CoSeO₄·5H₂O (P1̄, no. 2)
functional: r2SCAN+U+rVV10
mean Bader charge (Co): 1.51 e
mean Bader charge (H): 0.64 e
mean Bader charge (Se): 2.97 e
mean Bader charge (O): -1.21 e

C$_{16}$H$_{20}$O$_3$ (P-1)
functional: r2SCAN+rVV10
mean Bader charge (C): 0.14 e
mean Bader charge (H): 0.06 e
mean Bader charge (O): -1.18 e

BaBi$_2$S$_6$Sn (R3)
functional: r2SCAN+rVV10
mean Bader charge (Ba): 1.52 e
mean Bader charge (Bi): 1.38 e
mean Bader charge (Sn): 1.71 e
mean Bader charge (S): -1.00 e

Cu$_3$La$_2$RuSn$_4$ (P-4m2)
functional: DFT (r2SCAN)
mean Bader charge (La): 1.53 e
mean Bader charge (Ru): -0.80 e
mean Bader charge (Cu): -0.42 e
mean Bader charge (Sn): -0.24 e

VMo5Al2 (P-4m2)
functional: DFT (r2SCAN)
mean Bader charge (V): 0.70 e
mean Bader charge (Mo): -0.52 e
mean Bader charge (Al): 0.96 e

CaYb(CN2)Cl2 (Cm)
functional: DFT (r2SCAN)
mean Bader charge (Ca): 1.60 e
mean Bader charge (Yb): 1.63 e
mean Bader charge (C): 1.74 e
mean Bader charge (N): -1.67 e
mean Bader charge (Cl): -0.82 e

B$_4$MgV (P6/mmm)
functional: DFT (r2SCAN)
mean Bader charge (Mg): 1.67 e
mean Bader charge (V): 1.37 e
mean Bader charge (B): -0.76 e

gadolinium zirconate (P2$_1$/c)
functional: DFT (r2SCAN)
mean Bader charge (Gd): 2.16 e
mean Bader charge (Zr): 2.64 e
mean Bader charge (O): -1.37 e

CaCu5-type Cu$_5$Y
functional: DFT (r2SCAN)
mean Bader charge (Y): 1.75 e
mean Bader charge (Cu): -0.35 e

LiMgPdSn (F-43m)
functional: DFT (r2SCAN)
mean Bader charge (Li): 0.85 e
mean Bader charge (Mg): 1.56 e
mean Bader charge (Pd): -1.70 e
mean Bader charge (Sn): -0.71 e

La2MgPd3Ga4 (P-4m2)
functional: DFT (r2SCAN)
mean Bader charge (La): 1.55 e
mean Bader charge (Mg): 1.48 e
mean Bader charge (Pd): -1.14 e
mean Bader charge (Ga): -0.29 e

Al$_9$Hf$_2$Ir$_3$ (Cmcm)
functional: DFT (r2SCAN)
mean Bader charge (Hf): 1.39 e
mean Bader charge (Ir): -5.39 e
mean Bader charge (Al): 1.49 e

CaMgSr$_4$ (P4/mmm)
functional: DFT (r2SCAN)
mean Bader charge (Sr): 0.69 e
mean Bader charge (Ca): -1.03 e
mean Bader charge (Mg): -1.74 e

In$_3$N$_3$Sc$_4$V$_2$ (C2/c)
functional: DFT (r2SCAN)
mean Bader charge (Sc): 1.61 e
mean Bader charge (V): 1.07 e
mean Bader charge (In): -0.94 e
mean Bader charge (N): -1.92 e

LiThAsO (P4/nmm)
functional: DFT (r2SCAN)
mean Bader charge (Li): 0.85 e
mean Bader charge (Th): 2.45 e
mean Bader charge (As): -1.93 e
mean Bader charge (O): -1.37 e

Bi$_2$CuPd$_9$ (P4/mmm)
functional: DFT (r2SCAN)
mean Bader charge (Pd): -0.19 e
mean Bader charge (Cu): 0.27 e
mean Bader charge (Bi): 0.72 e